Computed values

According to r2SCAN meta-GGA, Zr₃TiPb₂C₂ (P3m1) has a unit cell volume of 143.3 Å³, a number of formula units Z of 1 and a volume per atom of 17.91 Å³.
According to r2SCAN meta-GGA, NaBiTe₂ (R3̄m) has a unit cell volume (hexagonal axes) of 396.1 Å³ and a number of formula units Z of 3.
According to PET-MAD-S 1.6 (machine-learned potential), wurtzite cadmium monosulfide has a unit cell volume (Z = 2) of 101.4 Å³.
At the r2SCAN+rVV10 level, CuNiS₄ (P2₁/c) shows a unit cell volume of 185.2 Å³, a number of atoms in the cell of 12 and a volume per atom of 15.43 Å³.
At the r2SCAN+rVV10 level, Ta₂CCl₂ (P6₃/mmc) shows a unit cell volume (10 atoms) of 157.8 Å³.
At the optB86b-vdW level, dithallium oxide (Tl₂O) (R3̄m) shows a unit cell volume (hexagonal axes) of 416.9 Å³ and a number of atoms in the cell of 18.
At the r2SCAN meta-GGA level, PtPd₂Ga (P4/mmm) shows a unit cell volume (4 atoms) of 59.14 Å³.
At the DFT (PBE) level, ordered Ba₀.₅Ca₀.₅O (P6̄m2) shows a unit cell volume of 70.39 Å³ and a number of atoms in the cell of 4.
At the HSEsol level, MgYPd4 (F-43m) shows a unit cell volume (24 atoms) of 414.6 Å³.
According to r2SCAN meta-GGA, KNi₂Ge₂ (I4/mmm) has a unit cell volume (10 atoms) of 202.4 Å³.
At the OFR2 level, CsSbO₂ (C2/c) shows a unit cell volume (16 atoms) of 371.6 Å³.
According to GFN1-xTB (tight binding), Ge9C (Cm) has a unit cell volume of 434.0 Å³, a number of atoms in the cell of 20 and a volume per atom of 21.70 Å³.